DFT results

Task: estimate the r2SCAN meta-GGA result for Ir3Zn (C2/m, monoclinic).
Answer: real permittivity ε′ at 633 nm -10 and ε_2 at 633 nm 36

Task: estimate the r2SCAN meta-GGA result for Se substituting for Cl (Se_{Cl}) in Cl6Fr2Si (Fm-3m, cubic) (1 in 24) (remark: doubtful: the cell's symmetry or starting geometry may have kept it from a lower structure).
Answer: calculated occupied-unoccupied gap 0.000 eV

Q: What does r2SCAN+rVV10 give for C12H14N2S6 (P-1, triclinic)?
A: The nitrogen electric field gradient (V_zz) is -5.67 ×10²¹ V/m², the η of the EFG at N is 0.16, the absolute value of the nuclear quadrupole coupling constant of nitrogen is 2.80 MHz and the highest N NQR frequency is 2.21 MHz.

Q: What does r2SCAN meta-GGA give for Ag2GeO3 (P212121) (at 300 K)?
A: The phonon frequency below which 50% of the heat is carried is 35 cm-1 and the phonon frequency below which 90% of the heat is carried is 182 cm-1.

Task: estimate the HSE06 hybrid DFT result for Ga4SiO8 (C2/m) (+4.5% biaxial strain in the (001) plane, other dimensions held).
Answer: calculated E_g^dir 3.744 eV

Q: What does HSE06+SOC give for holes in AlCu2InSe4 (I-4, tetragonal)?
A: The Seebeck coefficient (1e+18 cm⁻³ doping, 900 K) is 729 μV K⁻¹, the Seebeck coefficient (1e+19 cm⁻³ doping, 900 K) is 531 μV K⁻¹, the Seebeck coefficient (1e+20 cm⁻³ doping, 900 K) is 336 μV K⁻¹ and the Seebeck coefficient (1e+21 cm⁻³ doping, 900 K) is 162 μV K⁻¹.

Q: What does r2SCAN meta-GGA give for Ba3Hf2O9Zr (P-3m1, trigonal)?
A: The optical dielectric constant is 4.39, the ionic dielectric constant is 37.7, the refractive index n is 2.09, the double refraction is 0.000, the below-gap reflectance is 0.125 and the electronic polarizability volume is 27.9 Å³ per formula unit.

Task: estimate the r2SCAN+rVV10 result for Br6Tl3Zr (P2_1/c, monoclinic).
Answer: atomic volume 33.2 A^3/atom

Q: What does r2SCAN meta-GGA give for ZnP2O6 (Cc)?
A: The average frequency weighted by the Zn partial VDOS is 184 cm-1, the average frequency weighted by the P partial VDOS is 645 cm-1 and the average frequency weighted by the O partial VDOS is 529 cm-1.

Q: What does r2SCAN with HSE06 band edges give for a vacancy on the Cu sublattice (V_{Cu}) in nowackiite (As4Cu6S12Zn3) (site 9b at 0.04 0.59 0, in the growth that favours it most)?
A: The E_form at the VBM (q = 0) is 0.72 eV and the E_form at the VBM (q = -1) is 0.79 eV.

Q: What does r2SCAN+U+rVV10 give for Cl9CsMn3Tl2 (R-3m, rhombohedral)?
A: The atomic volume is 25.9 A^3/atom.

Q: What does r2SCAN meta-GGA give for GaCr2Ti2S8 (Imm2)?
A: The ΔH_f is -1.24 eV per atom.